formula & space group & case & theory & result & experimental value \\
\hline
Y$_2$ZnGe$_3$ & Pnma, No. 62 & - & DFT-r2SCAN & volume 21 Å³/atom & - \\
Zn$_2$(TeO$_3$)Cl$_2$ & Pccn, No. 56 & - & r²SCAN+rVV10 & electron mass within layers 7.8 m_e; electron density of states mass 6.9 m_e; effective density of conduction states at 300 K 4.6e+20 per cm³; distance to the next conduction band 0.00 eV; hole mass 2.5 m_e; hole mass within layers 2.0 m_e & - \\
α-molybdenum trichloride & C2/m, No. 12 & - & r²SCAN+U+rVV10 & energy above hull 0.0 meV/atom; density 3.45 g/cm³ & density 3.74 g/cm³ (α) \\
orthorhombic BTO & - & copper interstitial (Cu$_{i}$) & r²SCAN, against HSE06's band edges & defect's deepest level, from the nearer band edge 1.38 eV & - \\
CdMn$_2$SnO$_6$ & R3, No. 146 & - & DFT-r2SCAN & net magnetic moment 0.8 μB/atom & - \\
P6422 TaSi2(0001) on I-42m Cu2ZnGeSe4(001) & - & - & r²SCAN+rVV10 & shortest distance across 2.29 Å; interface dipole -0.58 eV & - \\
LiSi$_2$N$_3$ & Cmc2$_1$, No. 36 & praseodymium at the lithium position (Pr$_{Li}$) & r²SCAN with HSE06 band edges & unpaired electrons outside 4f shells (charge +2) 0.00; unpaired electrons outside 4f shells (charge +1) 1; unpaired electrons outside 4f shells (charge 0) 0.00; unpaired electrons outside 4f shells (charge -1) 1; unpaired electrons outside 4f shells (charge -2) 0.00 & - \\
Sr$_2$CuO$_2$I$_2$ & I4/mmm, No. 139 & - & r²SCAN+rVV10 & exfoliation energy 16.1 meV/Å²; exfoliation energy 37 meV/atom; layer ionisation energy 6.45 eV & - \\